DFT results

| Formula | Symmetry | Method | Remark | Result |
|---|---|---|---|---|
| cubic PbS (100) contacted by cubic HfN (100) | - | r2SCAN+rVV10 with HSE06 band edges | this method failed a lab check: a barrier's change between two metals on one substrate | hole injection barrier 0.27 eV |
| LaPdSi | I4₁md | PET-OMat-S (machine-learned potential) | - | C44 20.83 GPa; νH 0.393; aggregate compressional wave velocity VP 4.075 km s⁻¹; polycrystalline shear wave velocity 1.715 km s⁻¹; ΘD (elastic) 204.3 K |
| Sr3Au4 | Immm | r2SCAN | - | ħω_p (intraband, unscreened) 4.04 eV; lowest of the three principal unscreened plasma energies 3.74 eV; lowest plasmon energy 7.72 eV; plasmonic FOM (−Re ε/Im ε) at 633 nm 0.12; percentage of solar radiation absorbed by an opaque slab 48 %; light transmittance τv of a 10 nm layer 36 % |
| Cu₂NpS₅Sr₂ | C2/m | HSE06 | - | calculated energy gap 1.64 eV |